We ran HSE06 on a N_P center (site 1 of 4) in Ga5AlP4As2 in Pm (1/8 substitution) (remark: doubtful: it includes the strain energy of another functional's geometry) and found that its substitutional energy is 1.47 eV.